DFT results

* AlZrBO5 (C2/c): DFT-PBE unit cell volume (32 atoms) 295.4 Å³
* WCd2S4Br2 (Cm): r2SCAN+rVV10 unit cell volume 450.2 Å³, number of atoms in the cell 18, volume per atom 25.01 Å³